Calculated properties

Task: estimate the r2SCAN meta-GGA result for trigonal K3HoOs2O9 (space group P-3m1).
Answer: E above hull 0.0 meV atom⁻¹, density of states at the Fermi level 0.27 per eV per atom, unrenormalized Sommerfeld coefficient γ0 9.4 mJ/(mol K²), density 6.89 g cm⁻³, net moment of the non-4f electrons 0.00 μB per formula unit and ΔEf with SOC -1.925 eV per atom

Task: estimate the r2SCAN+rVV10 result for rhombohedral InSb2Te4 (space group R-3m).
Answer: E above hull 37 meV atom⁻¹, cohesive energy 2.80 eV per atom, density of states at the Fermi level 0.45 per eV per atom, unrenormalized Sommerfeld coefficient γ0 7.35 mJ/(mol K²), density 6.49 g cm⁻³ and ΔEf with SOC -0.184 eV per atom